formula, space group, case, theory, electronic heat capacity coefficient γ [mJ/(mol K²)]
ZrTiNSe, "R3m, no. 160", in the ZrTiCSe lattice, PBEsol+DMFT, 6.392
Ti2Co3Ni2Al3, "P4mm, no. 99", under uniaxial strain of +3% in the [100] direction, PBEsol+DMFT, 24.10
(110) ScHfIrCo surface, "F-43m, no. 216", 4.5 Å thick, PBEsol+DMFT, 12.672
Hf5TaVC3, "P3m1, no. 156", 4.5 GPa, PBEsol+DMFT, 31.96
RuRh2Pt, "P4/mmm, no. 123", -, PBEsol+DMFT, 10.884
NiZrGeAs, P4/nmm, "(100) surface, 3.7 Å film", PBEsol+DMFT, 6.532
CuS, C2/m, -, PBEsol+DMFT, 1.640
ZrTiSb2, "R-3m, no. 166", -, PBEsol+DMFT, 10.960